DFT results

HgZn2Te3 [Cc] by r2SCAN+rVV10 => enthalpy of formation -0.41 eV/atom
Cs3FH2 [Immm, No. 71] by HSE06 => computed E_gap 3.81 eV
BaCoIrP2 [I-4m2, No. 119] by r2SCAN => average partial charge on barium by Bader partitioning 1.29 e, average partial charge on cobalt by Bader partitioning 0.25 e, average partial charge on iridium by Bader partitioning -0.52 e, average partial charge on phosphorus by Bader partitioning -0.51 e
La3Al4Si6 [P-3m1] by r2SCAN => average partial charge on lanthanum by Bader partitioning 1.42 e, average partial charge on aluminum by Bader partitioning 1.80 e, average partial charge on silicon by Bader partitioning -1.91 e
GaIr2Ni4Si [P-4m2, No. 115] by r2SCAN => average volume per atom 12.0 Å³ per atom
GeMnNb [Pnma, No. 62] by r2SCAN => shear modulus G 94.1 GPa, modulus of elasticity 231 GPa, Poisson's ratio 0.23, crystallographic density Dx 8.10 g/cc, K 140 GPa, universal elastic anisotropy (AU) 0.61
barylite-1O (BaBe2O7Si2), free holes by r2SCAN+SOC (remark: The holes are so heavy that they may hop rather than move in bands, which the calculation assumes) => Seebeck coefficient α for a doping density of 1e+18/cm³ at 900 K 871 uV/K, Seebeck coefficient α for a doping density of 1e+19/cm³ at 900 K 672 uV/K, Seebeck coefficient α for a doping density of 1e+20/cm³ at 900 K 474 uV/K, Seebeck coefficient α for a doping density of 1e+21/cm³ at 900 K 276 uV/K
BiCaLi [I4/mmm, No. 139], fixed CaMgBi cell by PBEsol => frequency of the lowest Γ-point optical mode (negative values denote imaginary frequencies) 47.80 cm-1
cubic Ag2O4W by r2SCAN+SOC => SO split-off energy 0.081 eV, spin splitting of the valence band 0.00 meV, valence-band spin-splitting coefficient α 0.00 eV Å, spin-orbit-induced spin splitting in the conduction band 0.00 meV, spin-splitting strength α in the conduction band 0.00 eV Å
Pd2Sb2SrTi [I-42d, No. 122] by r2SCAN => average volume per atom 23.0 Å³ per atom
BePbSe4Zn2 [P3m1, No. 156] by PET-OMat-S+D3(BJ) (machine-learned potential) => average volume per atom 23.9 Å³ per atom
O6VY3 [Cmc2_1, No. 36] by r2SCAN+U => average vibrational frequency of the yttrium atoms 191 cm-1, average vibrational frequency of the vanadium atoms 276 cm-1, average vibrational frequency of the oxygen atoms 404 cm-1
Zn2Si2As3P [C2], As vacancy, site 4c at 0.25 0.76 0.26 by DD-RSH-CAM => E(+1/0) - E_VBM 0.64 eV, E_CBM - E(+1/0) 1.16 eV, E(0/-1) - E_VBM 0.72 eV, E_CBM - E(0/-1) 1.07 eV
BaNO2Ta [P4/mmm, No. 123] by PBEsol (remark: doubtful: the gap is so narrow that the bands may be inverted) => direction-averaged hole mass mh (harmonic mean) 0.260 m0
NiAs-type CrSe by r2SCAN+rVV10 (remark: not the ground state) => computed E_gap 0.00 eV
Cd2OS [Cmc2_1, No. 36] by r2SCAN+SOC => spin splitting of the valence band 17 meV, spin-orbit-induced spin splitting in the conduction band 0.00 meV
O3RaSe [P2_1/m, No. 11] by r2SCAN shifted to the HSE06 gap => long-wavelength refractive index 1.81, electronic contribution to the dielectric constant 3.27, index of refraction n for 589 nm light 1.83, birefringence Δn at long wavelengths 0.119, birefringence value (Δn) at λ = 589 nm 0.127, Abbe number 43
Al2BaSe4 [Cccm, No. 66] by r2SCAN+rVV10 => average vibrational frequency of the barium atoms 80 cm-1, average vibrational frequency of the aluminum atoms 316 cm-1, average vibrational frequency of the selenium atoms 140 cm-1
Se5Tl5U [C2/m, No. 12] by r2SCAN+rVV10 shifted to the HSE06 gap => refractive index at 589 nm in a direction 17° from the a axis 3.35, index of refraction at 589 nm for light polarized almost perpendicular to the ac-plane 3.41, principal index of refraction at λ = 589 nm with vibration direction 41° from c 3.88
AsSb3Te6(10-2) surface [P2_1/m, No. 11], outermost layer Te, subsurface Te and Te, from the bulk band edges by r2SCAN+rVV10 => E_vac − E_VBM 4.69 eV
Ta6Zn7 [R-3m, No. 166], tantalum–zinc anti-site defect pair, charge: 0 by r2SCAN => formation energy of a close antisite pair 1.54 eV
BaSr3Ca4 [Pmn21] by r2SCAN => electric field gradient asymmetry η at the barium nucleus 0.99
monoclinic Nb12O29 by HSE06 => computed E_gap 0.00 eV
C16H22Fe3N2O20P4 [P-1, No. 2] by r2SCAN+rVV10 => net magnetic moment of the monolayer 3.8 μB per formula unit, layer height h from lowest to highest nucleus 8.62 Å, center-to-center distance between adjacent layers in the bulk 7.15 Å, nearest atom-pair distance across the interlayer gap 1.58 Å
IrLa2Ni3Sn4 [P-4m2, No. 115] by r2SCAN => average QTAIM atomic volume of La 22.2 Å3, average QTAIM atomic volume of Ni 16.7 Å3, average QTAIM atomic volume of Ir 24.5 Å3, average QTAIM atomic volume of Sn 22.0 Å3
Br6NaRu [P4_2/m, No. 84] by r2SCAN+rVV10 => TN 34 K, magnetic transition temperature (MFA) 88 K, Curie–Weiss θ -71 K, magnon energy bandwidth 18 meV, maximum magnon propagation speed 12 km/s
NiSe [R-3m, No. 166] by r2SCAN+rVV10 => fraction of daylight transmitted by a 10-nm-thick film 43 %, width of the hyperbolic region 0.61 eV, mean interband ε″ (800–2500 nm) 26
Al5Mn [P-62m, No. 189], (0001) biaxial strain, ε = +0.5% by vdW-DF3-opt1 => average volume per atom 14.3 Å³ per atom
La4O8Si [Pnma, No. 62] by r2SCAN => average vibrational frequency of the lanthanum atoms 141 cm-1, average vibrational frequency of the silicon atoms 563 cm-1, average vibrational frequency of the oxygen atoms 394 cm-1
1T-S2Zr by r2SCAN+rVV10 => E_hull 0.0 meV/atom, cohesive energy of the solid 5.84 eV/atom, crystallographic density Dx 3.76 g/cc; vs observed: cohesive energy 5.98 eV per atom (heats of formation), density 3.87 g/cm³ (C6 (CdI2 type), 298 K)
HfO6Sr4 [R-3c, No. 167] by r2SCAN => wavenumber of the most intense infrared band 258 cm-1, intensity of the strongest IR band 1676 km/mol, summed IR intensity ΣI_IR 8114 km/mol, highest polar longitudinal optical phonon frequency 562 cm-1
GeO2(0001) (quartz structure) with an Os(0001) overlayer by r2SCAN+rVV10 (remark: this method failed a lab check: a work of adhesion's change between two substrates) => work of interfacial separation per unit area 0.42 J/m2, min(W_sep, 2γ_metal) 0.42 J/m2, Young–Dupré contact angle 152 degrees